Calculated properties

| Compound | Space group | Method | Result |
|---|---|---|---|
| Nd$_3$OsO$_7$ | Cmcm | r²SCAN | maximum atomic-sphere spin moment excluding 4f moments 1.32 μB; energy change from the most favourable altermagnetic order to the most favourable competing order -3.2 meV per magnetic atom |
| hexagonal DyCo3B2 | No. 191 | r²SCAN | maximum atomic-sphere spin moment excluding 4f moments 0.61 μB |